crystal, space group, method, result
As2 C2 F12 N2 Te4, P2_1/c, r2SCAN+D3(BJ), unit cell volume (44 atoms) 811.5 Å³
Co2 Ge2 Pa1, I4/mmm, r2SCAN, volume of the conventional unit cell (10 atoms) 158.2 Å³